First-principles data

With DFT-HSE06, we obtain for TbRhSi$_3$ (I4mm) a undoped Seebeck coefficient (a, 300 K) of 1 μV/K, a undoped Seebeck coefficient (a, 600 K) of 1 μV/K, a undoped Seebeck coefficient (a, 900 K) of 0 μV/K, a undoped Seebeck coefficient (c, 300 K) of 5 μV/K, a undoped Seebeck coefficient (c, 600 K) of 9 μV/K and a undoped Seebeck coefficient (c, 900 K) of 13 μV/K.
With r2SCAN+rVV10, we obtain for the hexagonal Mo$_2$GaC(0001)/bcc Mo(110) interface, fit 2 a work of separation of 5.57 J/m², a shortest distance across of 2.55 Å and a contact potential of 0.0335 eV.
With r2SCAN+U shifted to the HSE06 gap, we obtain for Sc$_7$V$_9$O$_{24}$ (P1) a refractive index at long wavelengths of 2.11, an electronic permittivity of 4.46, a refractive index at 589 nm of 2.20, a birefringence at long wavelengths of 0.052, a birefringence at 589 nm of 0.085 and an onset of direct absorption at 1 per μm of 2.58 eV.
Calculations on RbBr·H$_2$O (Pmma) with DFT-HSE06 yield a calculated layer band gap of 4.07 eV.
Calculations on hexagonal holmium manganite (P6$_3$cm) with r2SCAN+U yield a mean electron mass of 1.00 m_e.
Calculations on Sb$_{i}$ in Ga$_8$SbAs$_7$ (F$\bar{4}$3m) (optimal growth conditions for forming the defect) with r2SCAN with HSE06 band edges yield a formation energy with Fermi level in mid gap of 3.83 eV.
With DFT-r2SCAN, we obtain for KSr3IrO6 (R-3c) a field gradient Vzz (K) of -7.31 ×10²¹ V/m², a field gradient's asymmetry (K) of 0.00, a quadrupole coupling size (K) of 10.7 MHz, a highest NQR line (K) of 5.33 MHz, a field gradient Vzz (Sr) of -9.55 ×10²¹ V/m² and a field gradient's asymmetry (Sr) of 0.29.
Calculations on CsKCuSb (Cmcm) with r2SCAN+rVV10 yield an electron mass (along c) of 0.22 m_e, an electron mass (along a) of 0.56 m_e and an electron mass (along b) of 2.2 m_e.
With r2SCAN with HSE06 band edges, we obtain for Al$_{Hf}$ in orthorhombic perovskite calcium hafnium sulfide (optimal growth conditions for forming the defect) (remark: further charges may be stable) a formation energy with Fermi level in mid gap of 0.71 eV.
With DFT-r2SCAN, we obtain for Sc4AsS2 (Cmcm) an energy of formation of -1.68 eV/atom.
With r2SCAN + SOC, we obtain for free carriers (electrons) in Cs$_2$Zn$_3$S$_4$ (Ibam) a Seebeck coefficient at 900 K (doping 1e+18 per cm³) of -598 μV/K, a Seebeck coefficient at 900 K (doping 1e+19 per cm³) of -402 μV/K, a Seebeck coefficient at 900 K (doping 1e+20 per cm³) of -218 μV/K and a Seebeck coefficient at 900 K (doping 1e+21 per cm³) of -85 μV/K.
With r2SCAN+U, we obtain for CrP3O9 (P21/c) an elastic constant (C46) of 0.9 GPa.
Calculations on KThCl5 (C2/c) with r2SCAN+rVV10 yield a quadrupole coupling size (Th) of 2946 MHz and a highest NQR line (Th) of 869 MHz.
With DFT-r2SCAN, we obtain for Rh$_5$IrPt$_6$ (Immm) a mean Bader charge (Rh) of 0.19 e, a mean Bader charge (Ir) of 0.08 e and a mean Bader charge (Pt) of -0.17 e.
Calculations on Cs$_3$LaY$_2$Se$_6$ (C2/m) with r2SCAN+rVV10 yield a field gradient Vzz (La) of 5.30 ×10²¹ V/m², a field gradient's asymmetry (La) of 0.07, a quadrupole coupling size (La) of 26.4 MHz, a highest NQR line (La) of 5.66 MHz, a field gradient Vzz (Y) of 1.41 ×10²¹ V/m² and a field gradient's asymmetry (Y) of 0.08.
Calculations on Ti$_2$W$_3$C$_2$N$_3$ (P$\bar{6}$m2) with DFT-HSE06 yield a density of states within about 0.2 eV of the Fermi level of 0.371 states/eV per atom.
With DFT-r2SCAN, we obtain for the (0001) TmCo₄B surface (P6/mmm, hexagonal) (TmCo₂-terminated, with 3 Co beneath) a work function of 4.03 eV.
Calculations on Ba$_2$HfOS$_3$ (Immm) with DFT-HSE06 yield an electronic permittivity of 5.15, a refractive index of 2.27, a birefringence of 0.152, a reflectance below the gap of 0.151 and an electronic polarisability of 23.5 Å³ per formula unit.
Calculations on Rb$_2$PbBr$_4$ (Pbam) with DFT-HSE06 yield a calculated least direct gap of 4.11 eV and a calculated band gap with spin-orbit coupling of 3.15 eV.
With PET-OMAD-S (machine-learned potential), we obtain for La2BiO2 (I4/mmm) (+1.12% shear strain between [001] and [100]) a lowest optical phonon at the zone centre (negative if imaginary) of 45.58 cm⁻¹.
Calculations on Pt7ZnGe2 (I4/mmm) with DFT-r2SCAN yield a plasma frequency of 3.80 eV, a rms Fermi velocity of 4.23 ×10⁵ m/s, a resistivity times mean free path of 16.5 ×10⁻¹⁶ Ω m², a lowest plasma frequency of 3.69 eV, a highest plasma frequency of 3.85 eV and a resistivity times mean free path along best axis of 16.3 ×10⁻¹⁶ Ω m².
Calculations on Fm-3m TiN(100) on Fm-3m Li3Sb(100) with r2SCAN+rVV10 yield a shortest distance across of 1.96 Å and an interface dipole of 0.432 eV.
With DFT-r2SCAN, we obtain for Cu$_2$(SO$_4$)$_3$ (R$\bar{3}$) a field gradient Vzz (S) of 0.97 ×10²¹ V/m², a field gradient's asymmetry (S) of 0.44, a quadrupole coupling size (S) of 1.63 MHz and a highest NQR line (S) of 0.839 MHz.
With r2SCAN+U, we obtain for Fe2ZrO5 (Cmcm) an isochoric specific heat at 298 K of 0.542 J/(g K).